LiAgS (space group F-43m) by HSE06 -> conventional cell volume 214.8 Å³, number of atoms in the cell 12
CsKIn2Cl6 (space group R3) by WC -> volume of the conventional unit cell (hexagonal axes) 948.4 Å³, number of atoms in the cell 30, volume per atom 31.61 Å³
MgHg2Se3 (space group Cc) by HSE06 -> conventional cell volume 681.4 Å³, number of formula units Z 4
ThCu6Ga6 (space group Immm) by PBEsol -> volume of the conventional unit cell (Z = 2) 378.3 Å³